DFT results

formula & symmetry & case & theory & remark & result \\
\hline
orthorhombic Co3Y2 & Cmce & - & r2SCAN & - & crystallographic density Dx 6.56 g/cm3; atomisation energy per atom 4.60 eV per atom; electronic DOS g(EF) 0.577 per eV per atom \\
tetragonal Al3Cu & P4/mmm & - & PBEsol & - & crystallographic density Dx 4.09 g/cm3; formation energy with respect to competing phases 39 meV atom⁻¹; electronic DOS g(EF) 0.30 per eV per atom \\
wurtzstannite CZTS & - & Sn antisite on the Zn site (Sn_{Zn}) & r2SCAN with HSE06 band edges & further charges may be stable & charge-state transition level (2+/+) referenced to the VBM 0.48 eV; charge-state transition level (2+/+) under the CBM 0.74 eV; charge-state transition level (+/0) referenced to the VBM 0.69 eV; charge-state transition level (+/0) under the CBM 0.53 eV \\
hexagonal Os3Co & P-6m2 & - & r2SCAN & - & average volume per atom 13 Å³/atom \\
wollastonite-type calcium metagermanate & - & - & r2SCAN+U, scaled to measurement & - & photoluminescence (PL) emission energy of divalent manganese from r2SCAN with a Hubbard U correction 1.98 eV \\
monoclinic ordered Na0.5Li0.5RuSe3 & C2 & - & PBEsol & - & optical reflectivity at a wavelength of 589 nm 37.48 %; index of refraction at 589 nm 3.112; k (589 nm) 1.732; index of refraction at 193 nm 1.774; k (193 nm) 1.496 \\
tetragonal IrCo2Fe & P4/mmm & - & r2SCAN & - & position of the reflectivity dip 410 nm; minimum reflectance of the dip 57 % \\
orthorhombic InMg4Sc3 & Immm & - & r2SCAN & - & ⟨q_Bader⟩(Sc) 0.92 e; ⟨q_Bader⟩(Mg) -0.07 e; ⟨q_Bader⟩(In) -2.50 e \\
monoclinic ordered BaSn0.5Ge0.5 & P21/m & - & r2SCAN & - & average interband ε₂ between 800 and 2500 nm 9.6 \\
monoclinic In3Sc2YSe6 & C2/m & Zr atom occupying an Y lattice site (Zr_{Y}) & r2SCAN+rVV10 with HSE06 band edges & - & ZPL (e⁻ capture at q = +1) 0.47 eV; relaxation energy for electron capture in charge state +1 0.14 eV; luminescence band maximum for radiative capture of an electron by the defect with charge +1 0.33 eV; emission FWHM at 300 K for electron capture in charge state +1 0.20 eV \\
triclinic Ge3Se5O & P1 & - & r2SCAN & - & calculated Eg 1.3 eV \\
rhombohedral ScRbF3 & R-3m & - & r2SCAN & the magnetic order is undecided & maximum local moment m_max 0.55 μ_B; μ_0M_s 0.00 T \\